Computed values

Fd-3m MgCu2(111) on P-3m1 HfS2(0001) was studied in r2SCAN+rVV10, where its shortest interatomic distance across the interface equals 2.28 Å and its potential step due to the interface dipole equals -0.60 eV.
Within r2SCAN+rVV10, a film of orthorhombic Ni3B(010) on rhombohedral Bi2Te2Se(0001) is found to have a shortest interatomic distance across the interface of 2.44 Å.
Within r2SCAN+rVV10, a film of cubic HoTl(110) on monoclinic As2Se3(010) is found to have a shortest interatomic distance across the interface of 2.65 Å and a potential step due to the interface dipole of -0.999 eV.
Within r2SCAN+rVV10, a film of cubic Ni(100) on cubic SrO(100) is found to have a shortest interatomic distance across the interface of 2.16 Å and a potential step due to the interface dipole of 3.21 eV.
Within r2SCAN+rVV10, a film of orthorhombic Mo2C(010) on TiO2(110) (P4_2/mnm), lattice match 2 is found to have a shortest interatomic distance across the interface of 1.98 Å and a potential step due to the interface dipole of -0.739 eV.
a film of orthorhombic ScSi(111) on rhombohedral CdCN2(01-12) was studied in r2SCAN+rVV10, where its shortest interatomic distance across the interface equals 2.16 Å and its potential step due to the interface dipole equals 0.266 eV.
a film of cubic SrPd2(100) on cubic MgS(100) was studied in r2SCAN+rVV10, where its shortest interatomic distance across the interface equals 2.50 Å and its potential step due to the interface dipole equals 0.62 eV.
a film of tetragonal Zr2Si(001) on orthorhombic SrCaSi(100) was studied in r2SCAN+rVV10, where its shortest interatomic distance across the interface equals 2.85 Å and its potential step due to the interface dipole equals 2.57 eV.
Fm-3m ZrN(100) on Pmc21 AlGaN2(110) [wurtzite (10-10)], fit 2 was studied in r2SCAN+rVV10, where its shortest interatomic distance across the interface equals 2.29 Å and its potential step due to the interface dipole equals -1.73 eV.
a film of hexagonal Hf3Al3C5(0001) on tetragonal NbAs(001) was studied in r2SCAN+rVV10, where its shortest interatomic distance across the interface equals 2.60 Å.
a film of monoclinic MoTe2(001) on SnSe(100) (Pnma) was studied in r2SCAN+rVV10, where its shortest interatomic distance across the interface equals 3.47 Å and its potential step due to the interface dipole equals 0.154 eV.
a film of hexagonal TiSe(10-10) on cubic YN(100) was studied in r2SCAN+rVV10, where its shortest interatomic distance across the interface equals 2.88 Å and its potential step due to the interface dipole equals 0.60 eV.